| formula | symmetry | functional | result |
|---|---|---|---|
| Au4SiP8 | #88 | r2SCAN+SOC | valence-band spin splitting Δv 0.00 meV; spin-splitting parameter α of the valence band 0.00 eV Å; spin splitting ΔCB 0.00 meV; coefficient α of the linear-in-k spin splitting in the conduction band 0.00 eV Å |
| Sr3PBr3 | #214 | r2SCAN+SOC | valence-band spin splitting Δv 0.00 meV; spin splitting ΔCB 0.00 meV |
| potassium platinum hydride (K2PtH4) | #136 | r2SCAN+SOC | valence-band spin splitting Δv 0.00 meV; spin-splitting parameter α of the valence band 0.00 eV Å; spin splitting ΔCB 0.00 meV; coefficient α of the linear-in-k spin splitting in the conduction band 0.00 eV Å |
| rubidium sodium lead fluoride (Rb3Na2PbF9) | #164 | r2SCAN+SOC | valence-band spin splitting Δv 0.00 meV; spin-splitting parameter α of the valence band 0.00 eV Å; spin splitting ΔCB 0.00 meV; coefficient α of the linear-in-k spin splitting in the conduction band 0.00 eV Å |
| C8H8F6N2O4S2 | #9 | r2SCAN+SOC | valence-band spin splitting Δv 0.00 meV; spin splitting ΔCB 0.00 meV |
| barium lead chloride (Ba3PbCl8) | #139 | r2SCAN+SOC | valence-band spin splitting Δv 0.00 meV; spin-splitting parameter α of the valence band 0.00 eV Å; spin splitting ΔCB 0.00 meV; coefficient α of the linear-in-k spin splitting in the conduction band 0.00 eV Å |
| lutetium tantalate | #14 | r2SCAN+SOC | valence-band spin splitting Δv 0.00 meV; spin-splitting parameter α of the valence band 0.00 eV Å; spin splitting ΔCB 0.00 meV; coefficient α of the linear-in-k spin splitting in the conduction band 0.00 eV Å |
| Na9LaSi4S12 | C2 | r2SCAN+SOC | valence-band spin splitting Δv 0.00 meV; spin splitting ΔCB 34 meV |
| magnesium nickel fluoride (MgNiF6) | #166 | r2SCAN+SOC | valence-band spin splitting Δv 0.00 meV; spin-splitting parameter α of the valence band 0.00 eV Å; spin splitting ΔCB 0.00 meV; coefficient α of the linear-in-k spin splitting in the conduction band 0.00 eV Å |
| C10H14N8O4S2 | P21/c | r2SCAN+SOC | valence-band spin splitting Δv 0.00 meV; spin-splitting parameter α of the valence band 0.00 eV Å; spin splitting ΔCB 0.00 meV; coefficient α of the linear-in-k spin splitting in the conduction band 0.00 eV Å |
| ThRbSe2Cl | #11 | r2SCAN+SOC | valence-band spin splitting Δv 0.00 meV; spin-splitting parameter α of the valence band 0.00 eV Å; spin splitting ΔCB 0.00 meV; coefficient α of the linear-in-k spin splitting in the conduction band 0.00 eV Å |
| K2RuN3O5Cl3 | #11 | r2SCAN+SOC | valence-band spin splitting Δv 0.00 meV; spin-splitting parameter α of the valence band 0.00 eV Å; spin splitting ΔCB 0.00 meV; coefficient α of the linear-in-k spin splitting in the conduction band 0.00 eV Å |
| C20H14Cl6Hg3N4 | #2 | r2SCAN+SOC | valence-band spin splitting Δv 0.00 meV; spin-splitting parameter α of the valence band 0.00 eV Å; spin splitting ΔCB 0.00 meV; coefficient α of the linear-in-k spin splitting in the conduction band 0.00 eV Å |
| copper phosphide (Cu2P7) | #12 | r2SCAN+SOC | valence-band spin splitting Δv 0.00 meV; spin-splitting parameter α of the valence band 0.00 eV Å; spin splitting ΔCB 0.00 meV; coefficient α of the linear-in-k spin splitting in the conduction band 0.00 eV Å |
| RhBa4AsBr2 | #10 | r2SCAN+SOC | valence-band spin splitting Δv 0.00 meV; spin-splitting parameter α of the valence band 0.00 eV Å; spin splitting ΔCB 0.00 meV; coefficient α of the linear-in-k spin splitting in the conduction band 0.00 eV Å |
| rubidium potassium silver arsenide (RbKAgAs) | #11 | r2SCAN+SOC | valence-band spin splitting Δv 0.00 meV; spin-splitting parameter α of the valence band 0.00 eV Å; spin splitting ΔCB 0.00 meV; coefficient α of the linear-in-k spin splitting in the conduction band 0.00 eV Å |
| TlICl4 | #70 | r2SCAN+SOC | valence-band spin splitting Δv 0.00 meV; spin-splitting parameter α of the valence band 0.00 eV Å; spin splitting ΔCB 0.00 meV; coefficient α of the linear-in-k spin splitting in the conduction band 0.00 eV Å |
| rubidium indium pyrophosphate | #14 | r2SCAN+SOC | valence-band spin splitting Δv 0.00 meV; spin-splitting parameter α of the valence band 0.00 eV Å; spin splitting ΔCB 0.00 meV; coefficient α of the linear-in-k spin splitting in the conduction band 0.00 eV Å |
| Na2HfGeTe4 | P2/m | r2SCAN+SOC | valence-band spin splitting Δv 0.00 meV; spin-splitting parameter α of the valence band 0.00 eV Å; spin splitting ΔCB 0.00 meV; coefficient α of the linear-in-k spin splitting in the conduction band 0.00 eV Å |
| LiRbN2H4S2O6 | #2 | r2SCAN+SOC | valence-band spin splitting Δv 0.00 meV; spin-splitting parameter α of the valence band 0.00 eV Å; spin splitting ΔCB 0.00 meV; coefficient α of the linear-in-k spin splitting in the conduction band 0.00 eV Å |
| C10H18O4 | #14 | r2SCAN+SOC | valence-band spin splitting Δv 0.00 meV; spin-splitting parameter α of the valence band 0.00 eV Å; spin splitting ΔCB 0.00 meV; coefficient α of the linear-in-k spin splitting in the conduction band 0.00 eV Å |
| C17H13FN2OS | #2 | r2SCAN+SOC | valence-band spin splitting Δv 0.00 meV; spin-splitting parameter α of the valence band 0.00 eV Å; spin splitting ΔCB 0.00 meV; coefficient α of the linear-in-k spin splitting in the conduction band 0.00 eV Å |
| KCdPO4 | Cmcm | r2SCAN+SOC | valence-band spin splitting Δv 0.00 meV; spin-splitting parameter α of the valence band 0.00 eV Å; spin splitting ΔCB 0.00 meV; coefficient α of the linear-in-k spin splitting in the conduction band 0.00 eV Å |
| AsOBr | #5 | r2SCAN+SOC | valence-band spin splitting Δv 12 meV; spin-splitting parameter α of the valence band 0.11 eV Å; spin splitting ΔCB 10 meV; coefficient α of the linear-in-k spin splitting in the conduction band 0.14 eV Å |